crystal, space group, case, functional, result
perovskite BaZrS3, Pnma, "F on S's site, site 4c at 0.5 0.25 0.56", r2SCAN+rVV10 with HSE06 band edges, (+/0) defect level above the top of the valence band 1.81 eV; (+/0) defect level below the bottom of the conduction band 0.00 eV
Ba2Au2In, C2/c, -, r²SCAN, C_abs/V of a small sphere in water (400–700 nm) 34 μm²/μm³; C_abs/V of a small sphere in water (700–1350 nm) 5.7 μm²/μm³
YSc2N3, C2/m, -, r²SCAN, heat of formation -2.05 eV atom⁻¹
YPSe2S2, P-1, -, r2SCAN+rVV10, Y-projected mean phonon frequency 139 1/cm; P-projected mean phonon frequency 393 1/cm; Se-projected mean phonon frequency 143 1/cm; S-projected mean phonon frequency 244 1/cm